| crystal | space group | method | α at λ = 589 nm [per μm] |
|---|---|---|---|
| Ba5Hf3Sb2O15 | Cmcm | r2SCAN with independent particles and HSE06's gap | 0.00 |